Simulation summary

FeC2 (Pnnm, orthorhombic) (on the lattice of FeN2) was studied in PBEsol+DMFT, where its Sommerfeld coefficient equals 11.676 mJ/(mol K²).

NaCl-type SnSe was studied in GGA-PBEsol, where its directionally averaged linear coefficient of thermal expansion (CTE) at room temperature equals 20.22 ×10⁻⁶ K⁻¹, its Grüneisen constant γ at room temperature equals 2.322, its Cp (300 K) equals 51.06 J/(mol K) and its S_298.15 equals 93.80 J/(mol K). When SnSe (Pnma) is measured, the standard entropy is 92 J/(mol K). When SnSe (orthorhombic, Pnma) is measured, the heat capacity is 12.7 cal/(mol K) (300 K).

Within r²SCAN, SrMgGa3 (I-4m2, tetragonal) is found to have a ΔE_hull of 0.0 meV per atom, a cohesion energy of 2.87 eV/atom, an electronic DOS g(EF) of 0.25 per eV per atom, a bare Sommerfeld coefficient of 2.95 mJ/(mol K²) and a density of 4.85 g/cm^3.

Within r²SCAN, Sc3Zn2Al (Cmmm, orthorhombic) is found to have a ΔE_hull of 0.0 meV per atom, a cohesion energy of 3.54 eV/atom, an electronic DOS g(EF) of 0.79 per eV per atom, a bare Sommerfeld coefficient of 11.22 mJ/(mol K²) and a density of 4.32 g/cm^3.

LaNiCu (C2/m) was studied in r²SCAN, where its ΔE_hull equals 15 meV per atom, its cohesion energy equals 4.38 eV/atom, its electronic DOS g(EF) equals 0.73 per eV per atom, its bare Sommerfeld coefficient equals 5.19 mJ/(mol K²) and its density equals 7.60 g/cm^3.

Within PBEsol+DMFT, Ti3Cu4 (I4/mmm) (+1.2% biaxial strain in the (001) plane) is found to have a Sommerfeld coefficient of 15.554 mJ/(mol K²).

Sr4NiRh2C5 (C2/m, monoclinic) was studied in r²SCAN, where its ΔE_hull equals 17 meV per atom, its cohesion energy equals 5.29 eV/atom, its electronic DOS g(EF) equals 0.39 per eV per atom, its bare Sommerfeld coefficient equals 11.2 mJ/(mol K²) and its density equals 5.03 g/cm^3.

WIr2Zn (P4/mmm, tetragonal) was studied in r²SCAN, where its ΔE_hull equals 0.0 meV per atom, its cohesion energy equals 6.26 eV/atom, its electronic DOS g(EF) equals 0.42 per eV per atom, its bare Sommerfeld coefficient equals 4.00 mJ/(mol K²), its density equals 18.42 g/cm^3 and its formation enthalpy with spin-orbit coupling equals -0.317 eV/atom.

Within r²SCAN, Ba3Pt8Ga (R3m, rhombohedral) is found to have a ΔE_hull of 95 meV per atom, a cohesion energy of 5.25 eV/atom, an electronic DOS g(EF) of 0.31 per eV per atom, a bare Sommerfeld coefficient of 8.9 mJ/(mol K²), a density of 13.71 g/cm^3 and a formation enthalpy with spin-orbit coupling of -0.668 eV/atom.

Within r²SCAN, SrNiCuGe2 (I-4m2) is found to have a ΔE_hull of 24 meV per atom, a cohesion energy of 4.06 eV/atom, an electronic DOS g(EF) of 0.53 per eV per atom, a bare Sommerfeld coefficient of 6.25 mJ/(mol K²) and a density of 6.54 g/cm^3.

SrNbO3 (Imma, orthorhombic) was studied in r²SCAN, where its ΔE_hull equals 1 meV per atom, its cohesion energy equals 6.44 eV/atom, its electronic DOS g(EF) equals 0.25 per eV per atom, its bare Sommerfeld coefficient equals 2.90 mJ/(mol K²) and its density equals 5.79 g/cm^3.

Within r²SCAN, KPtIO6 (P312, trigonal) is found to have a Cv(50 K) of 29.7 J/(mol K), a Cv(100 K) of 68.4 J/(mol K), a Cv(200 K) of 128.7 J/(mol K), a Cv(298 K) of 165.6 J/(mol K), a Cv(600 K) of 206.1 J/(mol K) and a Cv(1000 K) of 217.8 J/(mol K).

Within PBEsol+DMFT, Zr2TiC2 (C2/m, monoclinic) is found to have a Sommerfeld coefficient of 5.260 mJ/(mol K²).

Within r²SCAN, MgZrO3 (R-3, rhombohedral) is found to have a S_vib(50 K) of 3.0 J/(mol K), a S_vib(100 K) of 15.0 J/(mol K), a S_vib(200 K) of 51.0 J/(mol K), a S_vib(298 K) of 85.0 J/(mol K), a S_vib(600 K) of 160.0 J/(mol K) and a S_vib(1000 K) of 220.5 J/(mol K).

Within r2SCAN+rVV10, Y2ZnSe4 (Fd-3m, cubic) is found to have a S_vib(50 K) of 32.9 J/(mol K), a S_vib(100 K) of 98.0 J/(mol K), a S_vib(200 K) of 198.1 J/(mol K), a S_vib(298 K) of 263.2 J/(mol K), a S_vib(600 K) of 382.9 J/(mol K) and a S_vib(1000 K) of 471.1 J/(mol K).

Sc3InAl2 (P4/mmm, tetragonal) was studied in r²SCAN, where its ΔE_hull equals 8 meV per atom, its cohesion energy equals 4.11 eV/atom, its electronic DOS g(EF) equals 0.49 per eV per atom, its bare Sommerfeld coefficient equals 6.96 mJ/(mol K²) and its density equals 4.14 g/cm^3.